Computed values

| Crystal | Symmetry | Theory | Result |
|---|---|---|---|
| zincblende indium(III) arsenide | #216 | PBE+D4 | unit-cell volume 228.3 Å³; number of formula units Z 4; volume per atom 28.54 Å³ |
| monoclinic Mg2Bi2S4BrCl | #8 | PBEsol | volume of the conventional unit cell 454.7 Å³; number of atoms in the cell 20; volume per atom 22.73 Å³ |
| orthorhombic LuScS2F2 | #74 | PBE0+SOC | volume of the conventional unit cell 349.9 Å³; number of formula units Z 4 |
| delafossite copper indium oxide | - | RPBE | conventional cell volume (hexagonal axes) 178.9 Å³; number of atoms in the cell 12 |